Simulation summary

Ba3NS in #12 by HSE → unit cell volume (Z = 4) 701.0 Å³
In2GaAlAs4 in #6 by PET-OMat-S (machine-learned potential) → conventional cell volume (8 atoms) 211.9 Å³
ordered Ba0.125Sr0.875Si2 in #6 by r²SCAN → unit-cell volume 634.4 Å³, number of atoms in the cell 24, volume per atom 26.43 Å³
fcc Ca in Fm-3m by GGA-PBEsol → unit cell volume 162.4 Å³, number of atoms in the cell 4
NiAuTe in #1 by r2SCAN+rVV10 → cell volume 1343 Å³, number of formula units Z 24
D022 HfAl3 in #139 by GGA-PBE → volume of the unit cell (Z = 2) 138.8 Å³, volume per atom 17.35 Å³
HgZn26O27 in #216 by HSE → volume of the unit cell (216 atoms) 2616 Å³
In2Ga2AlAs5 in #44 by r²SCAN → cell volume V (20 atoms) 498.9 Å³